compound	symmetry	system	method	net magnetic moment μ [μB/atom]
Cu2YMnSe4	I-42m	-	AM05	0.50
Mn$_{4}$Rh$_{4}$CoIr$_{3}$Si$_{4}$	P$\bar{4}$3m	-	HSE06	1.25
Fe$_{5}$PdNi$_{6}$	Cmmm	uniaxially strained by -1.5% along [100]	r2SCAN	1.56
Mg$_{2}$VO$_{3}$	P2$_{1}$/m	-	r²SCAN+U	0.00